{"formula": "tetragonal V6Ga2C", "sg": "I4/mmm", "xc": "DFT (r2SCAN)", "average volume of vanadium atoms by Bader partitioning [Å3]": 11.5, "average volume of gallium atoms by Bader partitioning [Å3]": 17.5, "average volume of carbon atoms by Bader partitioning [Å3]": 11.1}
{"formula": "anti-CdI2-type Ti2O", "case": "N atom occupying an O lattice site (NO), 11.1% N", "xc": "DFT (PBEsol)", "remark": "doubtful: the average over energy may be far from the value at the Fermi level itself, and can even change the other way", "DOS near E_F (about ±0.4 eV) [states/eV per atom]": 0.460}
{"formula": "skutterudite RhSb3", "xc": "r²SCAN + spin-orbit coupling", "remark": "The undoped crystal's own electrons and holes change the coefficient by 10 μV/K or more up to 10¹⁸ per cm³ at 300 K, up to 10¹⁹ at 600 K and up to 10¹⁹ at 900 K, and the second set's often at heavier doping and lower temperature too. Those values hang on the gap, and on giving electrons and holes the same relaxation time. HSE06 gives these bands a gap of 0.09 eV", "thermoelectric power of the undoped crystal at room temperature [μV/K]": 24, "thermoelectric power of the undoped crystal at 600 K [μV/K]": 34, "thermoelectric power of the undoped crystal at 900 K [μV/K]": 35}
{"formula": "In2Sn", "sg": "C2/m", "case": "(001) surface, 13.0 Å film", "xc": "DFT (LDA)", "remark": "doubtful: it includes the strain energy of another functional's geometry", "E_surf [J m-2]": 0.49}